First-principles data

1. LaF3 (space group P63/mmc): r2SCAN cell volume V (8 atoms) 110.0 Å³